Computed values

GdLu₃O₆ (R3) by DFT-r2SCAN -> unit cell volume (hexagonal axes, Z = 3) 419.4 Å³
LuFeGe (Pnma) by DFT-PBE -> unit cell volume (Z = 4) 205.8 Å³
LaIrSi3 (I4mm) by DFT-PBE -> volume of the unit cell (Z = 2) 183.9 Å³
BaS₃ (Aea2) by DFT-r2SCAN -> cell volume V 457.9 Å³, number of formula units Z 4